{"formula": "Sr2Rh4Sn3Bi", "sg": "#115", "xc": "DFT (r2SCAN)", "volume per atom [A^3/atom]": 22.7}
{"formula": "Gd7YO12", "sg": "I212121", "xc": "DFT (r2SCAN)", "ratio of bulk to shear moduli (K/G)": 2.39, "vl [km/s]": 5.50, "transverse wave speed cT [km/s]": 2.85, "mean sound velocity vm [km/s]": 3.19, "θD [K]": 380, "minimum lattice contribution to the thermal conductivity [W m⁻¹ K⁻¹]": 1.0}